Simulation summary

| Crystal | Symmetry | Method | Remark | Result |
|---|---|---|---|---|
| BiCrO₄F | C2/m, no. 12 | r²SCAN | - | gap slope with pressure -88.3 meV/GPa; calculated gap slope with log volume 4.69 eV; calculated least direct gap slope with log volume 3.89 eV; hydrostatic bulk modulus 53.0 GPa |
| BaCuCoF₆ | C2, no. 5 | r2SCAN+U | - | gap slope with pressure -9.9 meV/GPa; calculated gap slope with log volume 0.61 eV; calculated least direct gap slope with log volume 0.58 eV; log moment slope with log volume 0.02; hydrostatic bulk modulus 61.5 GPa |
| C18H36La2O18S6 | P-1 | r2SCAN+rVV10 | - | gap slope with pressure -3.0 meV/GPa; calculated gap slope with log volume 0.07 eV; calculated least direct gap slope with log volume 0.05 eV; hydrostatic bulk modulus 22.8 GPa |
| Fr₂SnI₆ | Fm-3m, no. 225 | r2SCAN+rVV10 | - | gap slope with pressure -213 meV/GPa; calculated gap slope with log volume 2.86 eV; calculated least direct gap slope with log volume 2.86 eV; hydrostatic bulk modulus 13.4 GPa |
| Rb₃Pr₃P₄S₁₆ | P-1, no. 2 | r2SCAN+rVV10 | 4f levels left out | gap slope with pressure -41.4 meV/GPa; calculated gap slope with log volume 0.81 eV; calculated least direct gap slope with log volume 0.83 eV; hydrostatic bulk modulus 19.5 GPa |
| Ge₂SiS₄ | P2₁/c, no. 14 | r2SCAN+rVV10 | - | gap slope with pressure -118 meV/GPa; calculated gap slope with log volume 1.98 eV; calculated least direct gap slope with log volume 1.78 eV; hydrostatic bulk modulus 16.8 GPa |
| MgTiPtZn | F-43m, no. 216 | r²SCAN | - | gap slope with pressure 16.9 meV/GPa; calculated gap slope with log volume -2.38 eV; calculated least direct gap slope with log volume -2.79 eV; hydrostatic bulk modulus 140 GPa |
| VCoGe | F-43m, no. 216 | r²SCAN | - | gap slope with pressure 2.0 meV/GPa; calculated gap slope with log volume -0.39 eV; calculated least direct gap slope with log volume -0.61 eV; hydrostatic bulk modulus 194 GPa |